With r2SCAN+rVV10 with HSE06 band edges, we obtain for the 2D heterostructure Sb2Te2Se/PbI2 a conduction-band edge of Sb2Te2Se above that of PbI2 of -0.175 eV.
Calculations on ZrSe2 on BiI3 with r2SCAN+rVV10 with HSE06 band edges yield a conduction-band edge of ZrSe2 above that of BiI3 of -0.256 eV.
Calculations on the 2D heterostructure WSe2/TiNBr with r2SCAN+rVV10 with HSE06 band edges (remark: unreliable, as it has next to no gap) yield a conduction-band edge of WSe2 above that of TiNBr of 1.758 eV.
Calculations on the 2D heterostructure ZrSe2/MoSSe with r2SCAN+rVV10 with HSE06 band edges yield a conduction-band edge of ZrSe2 above that of MoSSe of -1.22 eV.
Calculations on MoSTe on Mo0.25W0.75Se2 with r2SCAN+rVV10 with HSE06 band edges yield a conduction-band edge of MoSTe above that of Mo0.25W0.75Se2 of 0.269 eV.
With r2SCAN+rVV10 with HSE06 band edges, we obtain for the 2D heterostructure GaGeTe/SnS a conduction-band edge of GaGeTe above that of SnS of -0.824 eV.
Calculations on the 2D heterostructure CdCl2/HfSe2 with r2SCAN+rVV10 with HSE06 band edges yield a conduction-band edge of CdCl2 above that of HfSe2 of 1.22 eV.
Calculations on HgI2 on WSe2 with r2SCAN+rVV10 with HSE06 band edges yield a conduction-band edge of HgI2 above that of WSe2 of -0.346 eV.
Calculations on MgCl2 on Bi2Te2Se with r2SCAN+rVV10 with HSE06 band edges yield a conduction-band edge of MgCl2 above that of Bi2Te2Se of 3.18 eV.
Calculations on Mo0.75W0.25Te2 on PtSeS with r2SCAN+rVV10 with HSE06 band edges yield a conduction-band edge of Mo0.75W0.25Te2 above that of PtSeS of 0.783 eV.
Calculations on the 2D heterostructure WS2/BiITe with r2SCAN+rVV10 with HSE06 band edges yield a conduction-band edge of WS2 above that of BiITe of 0.816 eV.
Calculations on the 2D heterostructure InSe/In2Se3-down with r2SCAN+rVV10 with HSE06 band edges yield a conduction-band edge of InSe above that of In2Se3-down of -0.0858 eV.
Calculations on the 2D heterostructure MgPSe3/PtO2 with r2SCAN+rVV10 with HSE06 band edges yield a conduction-band edge of MgPSe3 above that of PtO2 of 1.16 eV.
With r2SCAN+rVV10 with HSE06 band edges, we obtain for the 2D heterostructure BiITe/MgAl2Se4 a conduction-band edge of BiITe above that of MgAl2Se4 of -1.32 eV.
With r2SCAN+rVV10 with HSE06 band edges, we obtain for the 2D heterostructure PtTeSe/ZrSSe a conduction-band edge of PtTeSe above that of ZrSSe of 0.374 eV.
Calculations on the 2D heterostructure ZrSe2/PdSe2 with r2SCAN+rVV10 with HSE06 band edges yield a conduction-band edge of ZrSe2 above that of PdSe2 of -1.142 eV.